Computed values

wurtzite GeSi by a fit to the RPA's screening (on r²SCAN's bands) -> inverse range of the screening 1.22 Å⁻¹
zinc-blende cadmium selenide in F-43m by a fit to the RPA's screening (on r²SCAN's bands) -> inverse range of the screening 1.17 Å⁻¹